DFT results

According to PBEsol+DMFT, Zr4V3Fe3W2 intermetallic (R-3m) has an electronic specific-heat coefficient γ of 83.36 mJ/(mol K²). At the DFT (r2SCAN) level, MgZn4Bi intermetallic (F-43m) shows an E_above_hull of 172 meV per atom, a cohesive energy of 1.57 eV/atom, a density of states at the Fermi level of 0.29 per eV per atom, a band value of the electronic specific heat coefficient of 4.14 mJ/(mol K²), a theoretical density of 7.48 g/cc and a SOC-corrected formation energy of 0.099 eV/atom.